Computed values

| crystal | symmetry | theory | energy relative to the P-3m1 structure [meV/atom] |
|---|---|---|---|
| Hf2N | R-3m | SevenNet-0 (machine-learned potential) | 16.31 |